Within r2SCAN, Fe4BeGeB2 (I4/mcm) is found to have a largest atomic moment of 1.91 μB, a magnetisation of 0.00 T, a size of the spin polarisation at Fermi level of 0.00 % and a lead of parallel spins over the best other order of -63 meV per magnetic atom.
CmPS3 (Pnma) was studied in r2SCAN+rVV10, where its largest atomic moment equals 6.69 μB, its magnetisation equals 0.00 T and its lead of parallel spins over the best other order equals -1.1 meV per magnetic atom.
Within r2SCAN, CrNi8Si2 (Immm) is found to have a largest atomic moment of 2.29 μB, a magnetisation of 0.00 T, a size of the spin polarisation at Fermi level of 0.00 % and a lead of parallel spins over the best other order of -18 meV per magnetic atom.
Within r2SCAN, B2 GdAl is found to have a largest atomic moment of 7.28 μB, a magnetisation of 0.00 T, a size of the spin polarisation at Fermi level of 0.00 % and a lead of parallel spins over the best other order of -56.6 meV per magnetic atom.
Sr2ZnTaO6 (R-3) was studied in r2SCAN+D3, where its largest atomic moment equals 0.15 μB, its magnetisation equals 0.09 T, its size of the spin polarisation at Fermi level equals 77 % and its lead of parallel spins over the best other order equals 17 meV per magnetic atom.